Calculated properties

We ran r²SCAN on Au$_3$Mg [I4/mmm] and found that its cell volume is 138.4 Å³ and its number of formula units Z is 2. We ran r2SCAN+D4 on Si2H6IBr [P21] and found that its cell volume is 371.4 Å³ and its number of formula units Z is 2. We ran r²SCAN on EuCm3(PO4)4 [Cm] and found that its cell volume is 617.3 Å³, its number of atoms in the cell is 48 and its volume per atom is 12.86 Å³. We ran r²SCAN on Ru$_5$SnZr$_4$ [P4/mmm] and found that its cell volume is 171.4 Å³, its number of atoms in the cell is 10 and its volume per atom is 17.14 Å³.